Computed values

CaLaMgTaO₆ (Pc) by r²SCAN -> cell volume (Z = 2) 246.4 Å³
ScIr₂Ga (Fm-3m) by PET-OMat-S (machine-learned potential) -> unit cell volume 246.2 Å³, number of atoms in the cell 16, volume per atom 15.39 Å³